{"compound": "Fe3(HPO4)4·4H2O", "space_group": "P21/c", "method": "r²SCAN+U", "K/G": 1.60, "longitudinal acoustic velocity [km s⁻¹]": 5.98, "shear-wave speed cs [km s⁻¹]": 3.49, "mean acoustic wave velocity [km s⁻¹]": 3.88, "Debye temperature [K]": 546, "minimum lattice thermal conductivity [W m-1 K-1]": 1.6}
{"compound": "Sc7CBr12", "space_group": "R3", "system": "Cl substituting for Br (site 3 of 4), 1 in 24", "method": "DFT (PBEsol)", "average DOS within approximately ±0.4 eV of the Fermi level [states/eV per atom]": 0.405}
{"compound": "interface between Pr₀.₇Ba₀.₃O₀.₈₂N₀.₃₅ and GaN", "method": "dielectric-dependent PBE0", "remark": "a learned potential made the glass; 4f levels left out", "calculated insulator band gap [eV]": 2.498}
{"compound": "orthorhombic MgCd₂S₂Se", "space_group": "Imm2", "method": "r²SCAN+D3(BJ)", "remark": "doubtful: it includes the strain energy of another functional's geometry", "formation energy per atom [eV atom⁻¹]": -1.05}
{"compound": "monoclinic BiGa₂Al(BO₃)₄", "space_group": "C2", "system": "neutral Al monovacancy, Al-rich growth conditions", "method": "r2SCAN meta-GGA", "formation energy [eV]": 13.42}
{"compound": "zinc-blende gallium(III) antimonide", "method": "r²SCAN+rVV10", "E_above_hull [meV per atom]": 0.0, "atomization energy per atom [eV atom⁻¹]": 3.12, "theoretical density [g/cm³]": 5.59, "formation energy with SOC [eV atom⁻¹]": -0.205, "experiment": "cohesive energy = 580 kJ/mol (zinc blende), density = 5.65 g/cm³ (zinc blende), formation enthalpy = -0.228 eV/atom (zincblende, 298 K)"}
{"compound": "α-Ga₂O₃(0001) with a GdB₂ overlayer", "method": "r²SCAN with HSE06 band edges", "remark": "this method failed its lab check; 4f levels left out", "barrier height ΦBn [eV]": 0.10, "barrier height ΦBp [eV]": 4.52}
{"compound": "Li2O", "space_group": "P42/mnm", "system": "(001) surface, 13.8 Å film", "method": "SCAN", "E_vac − E_VBM [eV]": 5.15}
{"compound": "tetragonal Ti₂WSi₂", "space_group": "P4/mbm", "method": "AM05", "average volume per atom [A^3/atom]": 14.3}
{"compound": "monoclinic Y₄RuAl", "space_group": "C2/c", "method": "r2SCAN meta-GGA", "intraband plasma frequency [eV]": 2.18, "root mean square (RMS) electron velocity on the Fermi surface [×10⁵ m/s]": 2.38, "ρ0 × λ [×10⁻¹⁶ Ω m²]": 26.1, "min. plasma freq. [eV]": 1.82, "largest intraband plasma frequency [eV]": 2.57, "ρ0λ along the best axis [×10⁻¹⁶ Ω m²]": 19.4}
{"compound": "orthorhombic Nd₃SbO₇", "space_group": "Cmcm", "method": "r2SCAN meta-GGA", "one-dimensional r.m.s. amplitude of vibration of neodymium atoms at 298 K [Å]": 0.079, "one-dimensional r.m.s. amplitude of vibration of antimony atoms at 298 K [Å]": 0.053, "one-dimensional r.m.s. amplitude of vibration of oxygen atoms at 298 K [Å]": 0.086}
{"compound": "monoclinic Sr₂PdUO₆", "space_group": "C2/m", "method": "r2SCAN meta-GGA", "average volume per atom [A^3/atom]": 15.2}
{"compound": "monoclinic Ag₃Mg₂USe₆", "space_group": "C2/m", "method": "r2SCAN meta-GGA", "electron effective mass [mₑ]": 2.50}
{"compound": "orthorhombic BaMg₂Se₃", "space_group": "Immm", "system": "300 K", "method": "r²SCAN+rVV10", "lattice thermal conductivity along the a axis within a single 100 nm grain [W m-1 K-1]": 1.9, "b-axis lattice thermal conductivity of a single 100 nm grain [W m-1 K-1]": 2.3, "κL along c in a single 100 nm grain [W m-1 K-1]": 1.1}
{"compound": "WMo2", "space_group": "P4/mmm", "system": "on the lattice of TaMo2", "method": "r2SCAN meta-GGA", "bulk resistivity at room temperature [uOhm cm]": 7.5}
{"compound": "monoclinic HfSnSe₄", "space_group": "P2/m", "system": "same cell size and shape as HfTiSe₄", "method": "vdW-DF2", "frequency of the lowest Γ-point optical mode (negative values denote imaginary frequencies) [cm-1]": 32.83}